DFT results

formula; symmetry; theory; remark; result
ordered La2GeSe0.5S0.5; P2/m, #10; r2SCAN+rVV10; -; "elastic constant (C11) 111 GPa; elastic constant (C12) 34.8 GPa; elastic constant (C13) 45.5 GPa; elastic constant (C22) 111 GPa; elastic constant (C23) 50.5 GPa; elastic constant (C33) 98.8 GPa"
Cs2 Mo7 O22; C2/c, #15; DFT-r2SCAN; -; "elastic constant (C11) 29.0 GPa; elastic constant (C12) 16.3 GPa; elastic constant (C13) 20.5 GPa; elastic constant (C22) 79.4 GPa; elastic constant (C23) 12.0 GPa; elastic constant (C33) 49.0 GPa"
Fe3 Ni1; Cmmm, #65; DFT-r2SCAN; -; "elastic constant (C11) 179 GPa; elastic constant (C12) 168 GPa; elastic constant (C13) 186 GPa; elastic constant (C22) 286 GPa; elastic constant (C23) 97.3 GPa; elastic constant (C33) 297 GPa"
Mg6ZnIn5; P2/m; DFT-r2SCAN; -; "elastic constant (C44) 24.1 GPa; elastic constant (C55) 21.8 GPa; elastic constant (C66) 19.5 GPa; elastic constant (C15) 2.5 GPa; elastic constant (C25) 0.4 GPa; elastic constant (C35) 1.1 GPa"
In8 La1; I4/mmm, #139; DFT-r2SCAN; elastically unstable; "elastic constant (C11) 70.0 GPa; elastic constant (C12) 30.4 GPa; elastic constant (C13) 44.1 GPa; elastic constant (C33) 51.5 GPa; elastic constant (C44) 9.9 GPa; elastic constant (C66) -5.2 GPa"
Co1 In3 Y8; P63mc, #186; DFT-r2SCAN; -; "elastic constant (C11) 101 GPa; elastic constant (C12) 39.5 GPa; elastic constant (C13) 36.6 GPa; elastic constant (C33) 71.6 GPa; elastic constant (C44) 40.0 GPa"
urusovite (CuAlO(AsO4)); -; DFT-r2SCAN; -; elastic constant (C46) 6.5 GPa
zircon-type SmAsO4; -; DFT-r2SCAN; -; "elastic constant (C11) 244 GPa; elastic constant (C12) 39.1 GPa; elastic constant (C13) 91.7 GPa; elastic constant (C33) 312 GPa; elastic constant (C44) 56.1 GPa; elastic constant (C66) 14.7 GPa"
albite (NaAlSi3O8); -; DFT-r2SCAN; -; "elastic constant (C11) 180 GPa; elastic constant (C12) 27.9 GPa; elastic constant (C13) 20.7 GPa; elastic constant (C22) 148 GPa; elastic constant (C23) 40.0 GPa; elastic constant (C33) 87.5 GPa"
C1 Mg2 Rh6; Fm-3m, #225; DFT-r2SCAN; -; "elastic constant (C11) 305 GPa; elastic constant (C12) 163 GPa; elastic constant (C44) 114 GPa"
As2 Rh1; P21/c, #14; DFT-r2SCAN; -; "elastic constant (C44) 83.0 GPa; elastic constant (C55) 75.8 GPa; elastic constant (C66) 102 GPa; elastic constant (C15) 14.2 GPa; elastic constant (C25) -15.1 GPa; elastic constant (C35) -35.9 GPa"
Ge1 Mn1 Na2 O4; Pc, #7; r2SCAN+U and HSE06; -; elastic constant (C46) 0.0 GPa
C6H5CuN4O2S; P21/c, #14; r2SCAN+rVV10; -; "elastic constant (C44) 6.8 GPa; elastic constant (C55) 12.4 GPa; elastic constant (C66) 12.2 GPa; elastic constant (C15) -11.8 GPa; elastic constant (C25) 3.5 GPa; elastic constant (C35) -5.1 GPa"
Gd5 O12 Y3; I212121, #24; r2SCAN and HSE06; -; "elastic constant (C44) 68.8 GPa; elastic constant (C55) 68.8 GPa; elastic constant (C66) 69.2 GPa"
Y2Au2Sn; P4/mbm; DFT-r2SCAN; -; "elastic constant (C11) 132 GPa; elastic constant (C12) 76.2 GPa; elastic constant (C13) 68.0 GPa; elastic constant (C33) 127 GPa; elastic constant (C44) 47.1 GPa; elastic constant (C66) 43.3 GPa"
Cr2TiTe4; C2/m; r2SCAN+rVV10; -; "elastic constant (C44) 41.0 GPa; elastic constant (C55) 34.7 GPa; elastic constant (C66) 38.6 GPa; elastic constant (C15) -7.3 GPa; elastic constant (C25) 5.7 GPa; elastic constant (C35) 9.8 GPa"
Ba3 O6 Sb2; P-1, #2; DFT-r2SCAN; -; "elastic constant (C44) 29.3 GPa; elastic constant (C55) 22.4 GPa; elastic constant (C66) 25.2 GPa; elastic constant (C14) -7.8 GPa; elastic constant (C15) -1.4 GPa; elastic constant (C16) 4.8 GPa"
Ba1 Cu1 La1 Se2 Te1; Cmcm, #63; r2SCAN+rVV10; elastically unstable; "elastic constant (C11) 96.1 GPa; elastic constant (C12) 29.0 GPa; elastic constant (C13) 13.5 GPa; elastic constant (C22) 47.5 GPa; elastic constant (C23) 23.4 GPa; elastic constant (C33) 74.0 GPa"
Al2 Mg1 O16 Si6; P1, #1; DFT-r2SCAN; -; "elastic constant (C45) -1.5 GPa; elastic constant (C46) -1.6 GPa; elastic constant (C56) 4.5 GPa"
Hf1 La1 O11 Ta3; C2, #5; DFT-r2SCAN; -; "elastic constant (C11) 217 GPa; elastic constant (C12) 158 GPa; elastic constant (C13) 117 GPa; elastic constant (C22) 240 GPa; elastic constant (C23) 116 GPa; elastic constant (C33) 382 GPa"
Th2 Zn1; I4/mcm, #140; DFT-r2SCAN; -; "elastic constant (C11) 102 GPa; elastic constant (C12) 52.2 GPa; elastic constant (C13) 55.1 GPa; elastic constant (C33) 100 GPa; elastic constant (C44) 37.8 GPa; elastic constant (C66) 37.8 GPa"
Ga1 Ir3 La3; Cmcm, #63; DFT-r2SCAN; -; "elastic constant (C11) 149 GPa; elastic constant (C12) 98.0 GPa; elastic constant (C13) 89.7 GPa; elastic constant (C22) 116 GPa; elastic constant (C23) 93.5 GPa; elastic constant (C33) 114 GPa"
MnWO4; C2/c; r2SCAN+U; -; "elastic constant (C11) 254 GPa; elastic constant (C12) 40.1 GPa; elastic constant (C13) 108 GPa; elastic constant (C22) 84.4 GPa; elastic constant (C23) 59.4 GPa; elastic constant (C33) 245 GPa"
Li1 Mg3 O11 P3; Pnma, #62; DFT-r2SCAN; -; "elastic constant (C11) 152 GPa; elastic constant (C12) 66.8 GPa; elastic constant (C13) 55.0 GPa; elastic constant (C22) 224 GPa; elastic constant (C23) 51.5 GPa; elastic constant (C33) 133 GPa"
N1 Zn1 Zr3; Cmcm, #63; DFT-r2SCAN; -; "elastic constant (C11) 271 GPa; elastic constant (C12) 102 GPa; elastic constant (C13) 76.1 GPa; elastic constant (C22) 207 GPa; elastic constant (C23) 89.4 GPa; elastic constant (C33) 263 GPa"
ZnGa8Al2; C2/m; DFT-r2SCAN; -; "elastic constant (C44) 10.5 GPa; elastic constant (C55) 5.4 GPa; elastic constant (C66) 8.5 GPa; elastic constant (C15) -5.2 GPa; elastic constant (C25) 0.2 GPa; elastic constant (C35) -4.4 GPa"
TiVMo4; C2/m; DFT-r2SCAN; -; "elastic constant (C44) 75.7 GPa; elastic constant (C55) 91.0 GPa; elastic constant (C66) 73.4 GPa; elastic constant (C15) 20.5 GPa; elastic constant (C25) 1.1 GPa; elastic constant (C35) -30.2 GPa"
ordered TiSe0.5S1.5; Pm, #6; r2SCAN+rVV10; -; "elastic constant (C44) 13.3 GPa; elastic constant (C55) 12.7 GPa; elastic constant (C66) 53.2 GPa; elastic constant (C15) 3.3 GPa; elastic constant (C25) -3.8 GPa; elastic constant (C35) 0.1 GPa"
Cu1 O6 Pt3; Cmmm, #65; DFT-r2SCAN; elastically unstable; "elastic constant (C44) -5.8 GPa; elastic constant (C55) 65.4 GPa; elastic constant (C66) 128 GPa"
Cu3 Mg1 Sc2; P-3m1, #164; DFT-r2SCAN; -; "elastic constant (C11) 152 GPa; elastic constant (C12) 64.4 GPa; elastic constant (C13) 51.8 GPa; elastic constant (C33) 163 GPa; elastic constant (C44) 39.7 GPa; elastic constant (C14) 11.2 GPa"
Ag3 F8 Mn1; R-3, #148; r2SCAN+U; -; elastic constant (C15) -0.6 GPa
NiAl2Cl8; C2/c; r2SCAN+U+rVV10; -; elastic constant (C46) -3.9 GPa